Simulation summary

According to PET-OMat-S (machine-learned potential), Pb3SeTe2 (P-3m1) has a unit-cell volume (6 atoms) of 201.3 Å³.

According to GGA-PBE, monoclinic Li2TiO3 has a unit-cell volume (48 atoms) of 433.5 Å³.

According to r²SCAN, Li4TlF7 (F-43m) has a unit-cell volume (48 atoms) of 637.4 Å³.

According to r²SCAN, CsInSe3 (Cc) has a unit-cell volume of 734.9 Å³ and a number of atoms in the cell of 20.

According to SevenNet-l3i5 (machine-learned potential), HfGe3O8 (Amm2) has a unit-cell volume of 267.4 Å³ and a number of formula units Z of 2.

At the r²SCAN level, Zr2Rh5Ga (Pbam) shows a unit-cell volume (16 atoms) of 244.0 Å³.

At the LDA level, HgF2 (P4_2/mnm) (remark: doubtful: it relaxed to a cell whose proportions differ from the given one's by over 8%) shows a unit-cell volume of 92.94 Å³ and a number of formula units Z of 2.

According to PET-MAD-S 1.6 (machine-learned potential), CaMg2Al2N4 (Cm) has a unit-cell volume (Z = 2) of 215.4 Å³ and a volume per atom of 11.96 Å³.

According to optPBE-vdW, Ti2HfNbRu4 (P4/mmm) has a unit-cell volume (8 atoms) of 125.3 Å³.

At the GGA-PBEsol level, Cs2TlCl5 (I4mm) shows a unit-cell volume of 570.3 Å³, a number of atoms in the cell of 16 and a volume per atom of 35.64 Å³.

At the LAK level, TiRuAl2 (P-6m2) shows a unit-cell volume of 62.22 Å³ and a number of atoms in the cell of 4.

At the r²SCAN level, HoAu2Si2 (I4/mmm) shows a unit-cell volume of 182.0 Å³, a number of atoms in the cell of 10 and a volume per atom of 18.20 Å³.